Simulation summary

* Cu3O2(BO3) (P21/c): DFT-r2SCAN nearest neighbours (B–O) 1.37 Å, nearest neighbours (Cu–O) 1.82 Å
* Rb2NaTl3I6 (C2/m, #12): r²SCAN+rVV10 nearest neighbours (Na–I) 3.27 Å, nearest neighbours (Tl–I) 3.45 Å, nearest neighbours (Rb–I) 3.57 Å
* NbFe9Al2 (P4/mmm, #123): DFT-r2SCAN nearest neighbours (Fe–Al) 2.54 Å, nearest neighbours (Fe–Fe) 2.54 Å, nearest neighbours (Nb–Fe) 2.54 Å
* Sr2CuGe3 (Fmmm, #69): DFT-r2SCAN nearest neighbours (Cu–Ge) 2.37 Å, nearest neighbours (Sr–Ge) 3.35 Å